Computed values

formula & symmetry & method & remark & result \\
\hline
orthorhombic OF$_{2}$ & Aea2 & r2SCAN0 & - & magnetic moment 0.00 μB per formula unit \\
tetragonal HfZrCo$_{6}$B & P4mm & DFT (PBE) & another spin order may be lower & magnetic moment 2.74 μB/formula unit \\
orthorhombic Mg$_{2}$GaPN$_{4}$ & Pmn2$_{1}$ & HSE06 hybrid DFT & - & total magnetic moment 0.00 μB/formula unit \\
triclinic Zr$_{12}$IrSb$_{3}$ & P1 & r2SCAN meta-GGA & - & magnetic moment per formula unit 0.00 μB \\
monoclinic NiHf$_{2}$O$_{5}$ & Pc & r2SCAN+U & - & net magnetic moment 0.00 μB/formula unit \\
trigonal Ta$_{2}$BSe$_{2}$ & P$\bar{3}$m1 & DFT (PBE) & - & total spin moment 0.00 μB/formula unit \\
orthorhombic ScZrCoGe$_{4}$ & Cmcm & DFT (PBE) & - & net magnetic moment 0.00 μB/formula unit \\
tetragonal Fe$_{3}$Pt & P4/mmm & MVS & - & total magnetic moment per formula unit 9.41 μB \\
monoclinic CaYBiSe$_{4}$ & P2/m & HSE06 hybrid DFT & - & net moment 0.00 μB per formula unit \\
monoclinic LiVOF$_{3}$ & P2$_{1}$ & r2SCAN meta-GGA & - & total magnetic moment 1.00 μB per formula unit \\
rhombohedral CuHfF$_{6}$ & R$\bar{3}$ & TM & another spin order may be lower & net magnetic moment per formula unit 1.00 μB \\
2H-NbSe$_{2}$ & - & r2SCAN meta-GGA & the magnetic order is undecided & total spin moment per formula unit 0.92 μB \\
monoclinic HgCd$_{2}$Te$_{3}$ & Cc & r2SCAN+rVV10 & - & total spin moment per formula unit 0.00 μB \\
monoclinic CoV$_{2}$O$_{5}$ & C2/c & r2SCAN+U & - & total magnetic moment 5.00 μB/formula unit \\
trigonal K$_{3}$Ba$_{4}$Mn$_{12}$Ga$_{4}$As$_{16}$ & P$\bar{3}$m1 & r2SCAN meta-GGA & - & net moment 0.00 μB per formula unit \\
trigonal AgAl$_{4}$ & P$\bar{3}$m1 & DFT (PBEsol) & - & total spin moment per formula unit 0.00 μB \\
orthorhombic MnSI & Pmmn & r2SCAN+rVV10 & - & net moment per formula unit 4.00 μB \\
B20 MnSi & P2$_{1}$3 & DFT (PBEsol) & - & total magnetic moment 0.92 μB/formula unit \\
trigonal BiCuSn$_{3}$Se$_{5}$ & P3m1 & HSE06 hybrid DFT & - & magnetic moment 0.00 μB/formula unit \\
monoclinic Bi$_{2}$MnGaO$_{6}$ & Cm & r2SCAN+rVV10 & - & total spin moment 4.0 μB per formula unit \\
Mo5Si2 & Pmm2 & r2SCAN meta-GGA & - & magnetic moment 0.00 μB per formula unit \\
monoclinic NaCrWS$_{4}$ & P2/m & DFT (PBEsol) & another spin order may be lower & net magnetic moment 1.69 μB per formula unit \\
cubic BaW$_{4}$O$_{12}$ & Im$\bar{3}$m & r2SCAN meta-GGA & - & magnetic moment per formula unit 0.00 μB \\
orthorhombic Ca$_{4}$NiCo$_{3}$ & Pmm2 & DFT (PBEsol) & another spin order may be lower & total magnetic moment 2.54 μB/formula unit \\
BeO6 & I-42d & r2SCAN meta-GGA & - & net magnetic moment 0.00 μB/formula unit \\
ZnInSiAs3 & Cm & r2SCAN+rVV10 & - & net moment per formula unit 0.00 μB \\
orthorhombic Li$_{2}$ZnBO$_{2}$(BO$_{3}$) & Cmc2$_{1}$ & r2SCAN meta-GGA & - & total spin moment per formula unit 0.00 μB \\
orthorhombic Bi$_{2}$TiO$_{5}$ & Cmc2$_{1}$ & r2SCAN meta-GGA & - & total magnetic moment per formula unit 0.00 μB \\
Mg5Sn3 & P4/nmm & r2SCAN meta-GGA & - & total magnetic moment per formula unit 0.00 μB \\
trigonal BaLaPd$_{2}$Sb$_{2}$ & P$\bar{3}$m1 & DFT (PBEsol) & - & total spin moment 0.00 μB per formula unit \\
tetragonal PtTh$_{3}$Te$_{2}$ & P4/mmm & r2SCAN+rVV10 & the magnetic order is undecided & net moment per formula unit 0.00 μB \\
cubic RbBaBi$_{6}$ & Fm$\bar{3}$m & r2SCAN+rVV10 & - & net magnetic moment per formula unit 0.00 μB \\